AgPdS4Sn in Imma, tin-119 Mössbauer spectra
functional: DFT-r2SCAN
Sn IS vs. CaSnO3 or SnO2: 1.34 mm/s
Sn Mössbauer ΔE_Q: 0.62 mm/s
principal component of the electric field gradient at the tin site: -7.41 ×10²¹ V/m²
quadrupole asymmetry parameter for tin: 0.15

AlPt2 in Pmma
functional: DFT-r2SCAN
Drude plasma frequency: 1.91 eV
rms band velocity at the Fermi level: 3.46 ×10⁵ m/s
ρλ: 50.2 ×10⁻¹⁶ Ω m²
lowest free-carrier plasma energy: 1.67 eV
highest plasma frequency ω_p in any direction: 2.10 eV
best-axis ρλ: 40.6 ×10⁻¹⁶ Ω m²